Simulation summary

Sc2Hf3Fe2 [C2/m] was studied in r2SCAN + spin-orbit coupling, where its magnetocrystalline anisotropy constant equals 0.84 MJ/m³ and its magnetic anisotropy energy (MAE) equals 0.36 meV per magnetic atom.
MnO2 [Pbcn] was studied in r2SCAN+U, where its ratio of bulk to shear moduli (K/G) equals 1.58, its v_l equals 8.95 km s⁻¹, its shear-wave speed c_s equals 5.24 km s⁻¹, its Debye sound velocity v_D equals 5.81 km s⁻¹, its Debye temp. equals 828 K and its minimum lattice thermal conductivity κ_min equals 2.5 W m-1 K-1.
Within r2SCAN+rVV10, rubidium auride (110) [F-43m] is found to have a VBM depth below vacuum of 5.04 eV.
Within r2SCAN meta-GGA, quaternary Heusler SnNiCoMn [F-43m] is found to have an Im ε_inter at ħω = 3 eV of 14 and an Im ε_inter at ħω = 5 eV of 7.2.
Within r2SCAN+rVV10, CsNaCeCl6 [P-31c] is found to have a VBM-referenced center of mass of the occupied Cl 3p partial DOS of -0.77 eV.
Within r2SCAN meta-GGA, HfFe4Si2 [Pnnm] is found to have a largest sphere-integrated spin magnetic moment of 2.34 μ_B and a total energy of the lowest non-AM ordering minus that of the lowest AM ordering of -97 meV per magnetic atom.
Within r2SCAN+rVV10, HoTlTe2 [R-3m] is found to have a CBM effective mass of 0.55 m₀.
Within r2SCAN meta-GGA, WAl6Ca4O16 [I-4] is found to have a powder d_eff of 0.46 pm/V, a max. d_SHG (all polarizations parallel) of 0.62 pm/V and a Miller δ of 0.106 pm/V.